According to r2SCAN, GaB$_{26}$As$_{27}$ (space group F-43m) has a bulk modulus of 137 GPa.

At the r2SCAN+rVV10 level, the Ca$_2$Rh$_6$B(111) surface (space group Fm-3m) (4.7 Å thin film) shows a workfunction of 3.76 eV.

At the SevenNet-l3i5 (machine-learned potential) level, B2NP (space group I-42d) shows a bulk modulus of 217 GPa.

According to r2SCAN, Mn$_2$Rh$_9$Pd (space group P4/mmm) has a bulk modulus of 227 GPa.

At the r2SCAN+U shifted to the HSE06 gap level, Sr$_{16}$Mn$_8$O$_{29}$ (space group P1) shows a theoretical absorption onset relative to the band gap of 0.04 eV, a direct optical absorption onset E$_{onset}$ at 10 μm⁻¹ of 3.49 eV, a direct absorption coefficient at 589 nm of 0.00 per μm and an ideal solar cell efficiency for a 0.5 μm thick absorber with direct absorption only of 7.5 %.

At the PBEsol level, CsNaMgPb (space group Ama2) (+1.5% [001] uniaxial strain) shows a cell volume per atom of 40.0 Å³/atom.

According to r2SCAN, AgAu$_3$Zn$_6$ (space group P2$_1$/m) has a theoretical electronic band gap E$_g$ with SOC included of 0.00 eV.

According to r2SCAN with HSE06's shift, amorphous Ta86Hf14 oxide (remark: a learned potential made the glass) has a theoretical optical band gap (Tauc) of 4.662 eV and a refractive index at 633 nm of 2.076.

At the r2SCAN level, Ni$_4$PdPt (space group Pmmm) shows a maximum ρλ over the transport axes of 7.83 ×10⁻¹⁶ Ω m² and a current spin polarisation P of 35 %.

At the r2SCAN level, the (10-10) surface of Mg2SiO4 (space group P-3m1) (ending in half a plane of Mg over 2 O) shows an energy of filled surface states above the top of the valence band of 1.28 eV, a bulk CBM minus lowest unoccupied surface-state energy of 2.22 eV and an isotropic part of the surface stress tensor (positive for tension) of -2.2 N/m.

At the r2SCAN+rVV10 level, Cd$_2$SnAs$_2$ (space group P-3m1) shows a cell volume per atom of 24.1 Å³/atom.

At the r2SCAN+U level, MnMoF$_6$ (space group P-1) shows a Mn-projected mean phonon frequency of 200 1/cm, a Mo-projected mean phonon frequency of 258 1/cm and a F-projected mean phonon frequency of 288 1/cm.